compound; space group; case; method; result
rhombohedral Sr6YGa(BO3)6 (31-42) surface; R-3, No. 148; Sr (out of Sr3B3O4) termination above O, half a layer of O, half a layer of O, Sr2B3O4 (out of Sr3B3O4) and 2 O; r²SCAN; surface energy γ 1.2 J m⁻²
tetragonal Ta5Mn4Co; P4/mmm, No. 123; -; r²SCAN; magnetic moment 0.2 μB/atom